Calculated properties

crystal, symmetry, system, theory, result, measured
Cr1 Hf1 Li1 Se4, P2/m, -, r2SCAN, hole mass (at 2° from the normal to the bc plane) 0.25 m_e; hole mass (along b) 0.57 m_e; hole mass (at 2° from c) 7.8 m_e, -
lithium monophosphide, P21/c, for T = 300 K, r2SCAN, median speed (heat carriers along the best direction) 2.7 km/s; median lifetime (heat carriers along the best direction) 2.5 ps, -
amorphous Al69Si18Sc13 oxide, -, -, a learned potential, density 2.905 g/cm³; number density 82.446 atoms/nm³; mean coordination of the cations 4.542, -
Mn1 O6 Pb2 Te1, C2/m, -, r2SCAN+U, density 8.63 g/cm³; energy above competing phases 9 meV/atom, "Mn1 O6 Pb2 Te1 (cubic, Fm-3m): density 8.643 g/cm³ (single crystal, X-ray density)"
Au2 Ca1, Imma, -, r2SCAN, formation energy -0.76 eV/atom, -
GeSeS, P21/c, at 300 K, r2SCAN+rVV10, frequency below which heat is carried in 100 nm grains (50%) 41 cm-1; frequency below which heat is carried in 100 nm grains (90%) 128 cm-1, -
CsHfCl14, P1, -, r2SCAN+rVV10, net spin moment (with spin-orbit coupling) 1.00 μB per formula unit, -
chalcopyrite BeSnAs2, -, "V_As, at the allowed chemical potentials that minimize its formation energy", r2SCAN with HSE06 band edges, formation energy with Fermi level at valence band top (charge +1) 1.35 eV; formation energy with Fermi level at valence band top (charge 0) 1.65 eV; formation energy with Fermi level at valence band top (charge -1) 2.37 eV, -
Cd1 K2 Te4 Zn2, C2/m, -, r2SCAN+rVV10, "electrons per atom (filled shells, K 3p) 6.0; band centre from the valence band top (filled shells, K 3p) -14.48 eV; electrons per atom (filled shells, Cd 4d) 10; band centre from the valence band top (filled shells, Cd 4d) -8.66 eV; electrons per atom (filled shells, Zn 3d) 10; band centre from the valence band top (filled shells, Zn 3d) -7.20 eV", -
In1 Sn1, P-6m2, "superlattice, 1/1 stacking", GW (G0W0@PBEsol), computed band gap 0.00 eV, "In1 Sn1 (phase not stated): band gap 0 eV (a metal, no gap)"
Mo1 O7 Te1 Zn2, P21, -, r2SCAN, elastic constant (C11) 123 GPa; elastic constant (C12) 39.7 GPa; elastic constant (C13) 48.0 GPa; elastic constant (C22) 57.1 GPa; elastic constant (C23) 33.0 GPa; elastic constant (C33) 92.3 GPa, -
orthorhombic antimony selenide, -, biaxially strained by -3% in the (100) plane, r2SCAN+D3(BJ), lowest optical phonon at the zone centre (negative if imaginary) 16.26 cm⁻¹, -